{"formula": "tetragonal Al3Zn2Sn", "sg": "P4/mmm, no. 123", "xc": "PET-MAD-S 1.6 (machine-learned potential)", "unit cell volume (6 atoms) [Å³]": 105.0}
{"formula": "triclinic TiNi15Cu14H16", "sg": "P1, no. 1", "xc": "r2SCAN", "volume of the unit cell (Z = 1) [Å³]": 366.2}
{"formula": "cubic K3Bi", "xc": "PBEsol", "cell volume [Å³]": 625.5, "number of formula units Z": 4}
{"formula": "orthorhombic Ti3WSi4", "sg": "Pmmm, no. 47", "xc": "MACE-MPA-0 (machine-learned potential)", "volume of the conventional unit cell (Z = 1) [Å³]": 116.5}